First-principles data

According to r2SCAN shifted to the HSE06 gap, CaHClF₂ in P2₁/m, #11 has a RI (long-wavelength limit) of 1.64, an ε_∞ of 2.68, a refractive index at 589 nm of 1.65, a zero-frequency electronic birefringence Δn(0) of 0.063, a double refraction for 589 nm light of 0.066 and a reciprocal dispersive power of 60. At the r2SCAN+rVV10 shifted to the HSE06 gap level, Ca₃P₂ in Ia3̄, #206 shows a RI (long-wavelength limit) of 2.40, an ε_∞ of 5.75, a refractive index at 589 nm of 2.69, an energy at which direct absorption first reaches 1 per micrometre of 2.69 eV, a computed absorption onset relative to the band gap of 0.10 eV and an energy at which direct absorption first reaches 10 per micrometre of 2.90 eV. According to r2SCAN+U shifted to the HSE06 gap, CaIn2CrF6 in Pmmn has a RI (long-wavelength limit) of 1.79, an ε_∞ of 3.20, a refractive index at 589 nm of 1.84, a zero-frequency electronic birefringence Δn(0) of 0.021, a double refraction for 589 nm light of 0.024 and a reciprocal dispersive power of 20. According to r2SCAN+U shifted to the HSE06 gap, NiCuLiF₆ in P4₂nm, #102 has a RI (long-wavelength limit) of 1.83, an ε_∞ of 3.36, a refractive index at 589 nm of 2.06, a zero-frequency electronic birefringence Δn(0) of 0.017, a double refraction for 589 nm light of 0.094 and an energy at which direct absorption first reaches 1 per micrometre of 2.63 eV. According to r2SCAN shifted to the HSE06 gap, Sr4PdIr2O9 in P1 has a RI (long-wavelength limit) of 2.37, an ε_∞ of 5.61, a refractive index at 589 nm of 2.54, a zero-frequency electronic birefringence Δn(0) of 0.576, a double refraction for 589 nm light of 0.987 and an energy at which direct absorption first reaches 1 per micrometre of 1.67 eV. At the r2SCAN shifted to the HSE06 gap level, K2AgAsO4 in I-4 shows a RI (long-wavelength limit) of 1.71, an ε_∞ of 2.91, a refractive index at 589 nm of 1.73, a zero-frequency electronic birefringence Δn(0) of 0.018, a double refraction for 589 nm light of 0.020 and a reciprocal dispersive power of 36. According to r2SCAN shifted to the HSE06 gap, BeP in C2/m has a RI (long-wavelength limit) of 3.03, an ε_∞ of 9.21, a refractive index at 589 nm of 3.46, a zero-frequency electronic birefringence Δn(0) of 0.605, a double refraction for 589 nm light of 0.879 and an energy at which direct absorption first reaches 1 per micrometre of 2.28 eV. According to r2SCAN shifted to the HSE06 gap with spin–orbit coupling, defect chalcopyrite In₂HgTe₄ in I4̄, #82 has a RI (long-wavelength limit) of 3.10, an ε_∞ of 9.63, a refractive index at 589 nm of 3.97, a zero-frequency electronic birefringence Δn(0) of 0.031, a double refraction for 589 nm light of 0.087 and an energy at which direct absorption first reaches 1 per micrometre of 1.21 eV. Measurements on In2HgTe4 (defect stannite, I-42m) find an electronic permittivity of 8.57 (single crystal, in the basal plane, 300 K, infrared reflectivity). According to r2SCAN+rVV10 shifted to the HSE06 gap, Br2F5 in P-1 has a RI (long-wavelength limit) of 1.97, an ε_∞ of 3.88, a refractive index at 589 nm of 2.26, a zero-frequency electronic birefringence Δn(0) of 0.672, a double refraction for 589 nm light of 1.235 and an energy at which direct absorption first reaches 1 per micrometre of 2.49 eV. At the r2SCAN shifted to the HSE06 gap level, GaLaBaO₄ in P2₁/m, #11 shows a RI (long-wavelength limit) of 1.87, an ε_∞ of 3.51, a refractive index at 589 nm of 1.91, a zero-frequency electronic birefringence Δn(0) of 0.073, a double refraction for 589 nm light of 0.076 and a reciprocal dispersive power of 40. According to r2SCAN shifted to the HSE06 gap, BeNa₂Se₂ in Ibam, #72 has a RI (long-wavelength limit) of 2.11, an ε_∞ of 4.47, a refractive index at 589 nm of 2.20, a zero-frequency electronic birefringence Δn(0) of 0.070, a double refraction for 589 nm light of 0.079 and a reciprocal dispersive power of 18. According to r2SCAN shifted to the HSE06 gap, Rb2KReO4 in I-4 has a RI (long-wavelength limit) of 1.84, an ε_∞ of 3.37, a refractive index at 589 nm of 1.89, a zero-frequency electronic birefringence Δn(0) of 0.098, a double refraction for 589 nm light of 0.102 and a reciprocal dispersive power of 20. At the r2SCAN shifted to the HSE06 gap with spin–orbit coupling level, IrMgKH₆ in P312, #149 shows a RI (long-wavelength limit) of 1.81, an ε_∞ of 3.27, a refractive index at 589 nm of 1.85, a zero-frequency electronic birefringence Δn(0) of 0.056, a double refraction for 589 nm light of 0.065 and a reciprocal dispersive power of 31. At the r2SCAN+U shifted to the HSE06 gap level, V₅O₉B in Cmc2₁, #36 shows a RI (long-wavelength limit) of 2.00, an ε_∞ of 4.02, a refractive index at 589 nm of 2.12, a zero-frequency electronic birefringence Δn(0) of 0.053, a double refraction for 589 nm light of 0.078 and an energy at which direct absorption first reaches 1 per micrometre of 2.65 eV. At the r2SCAN+rVV10 shifted to the HSE06 gap level, BiMg₄RbSb₂ in P4/mmm, #123 shows a RI (long-wavelength limit) of 2.98, an ε_∞ of 8.87, a refractive index at 589 nm of 3.64, a zero-frequency electronic birefringence Δn(0) of 0.049, a double refraction for 589 nm light of 0.068 and an energy at which direct absorption first reaches 1 per micrometre of 1.91 eV. According to r2SCAN shifted to the HSE06 gap, Pu₂Rb₂O₅ in P4/mmm, #123 has a RI (long-wavelength limit) of 2.06, an ε_∞ of 4.24, a refractive index at 589 nm of 2.18, a zero-frequency electronic birefringence Δn(0) of 0.330, a double refraction for 589 nm light of 0.464 and an energy at which direct absorption first reaches 1 per micrometre of 2.68 eV.